Computed values

Within r2SCAN, TmMn2Ge2 (space group I4/mmm) (remark: 4f moments left out) is found to have a net moment per formula unit of 0.00 μB.

Within r2SCAN, CaCd2Al2 (space group I4/mmm) is found to have a net moment per formula unit of 0.00 μB.

Mn4GaC2As (space group P-6m2) was studied in HSE06 (remark: other calculations of this phase find no net moment), where its net moment per formula unit equals 10.37 μB.

Within HSE06, SnMnSb₂O₈ (space group No. 65) (remark: not the ground state) is found to have a net moment per formula unit of 5.00 μB.